First-principles data

Zr2Ni2GeSi in P4mm by r²SCAN => average volume per atom 15 Å³/atom
Ra2SrS3 in P-3m1 by r²SCAN+rVV10 => average volume per atom 33 Å³/atom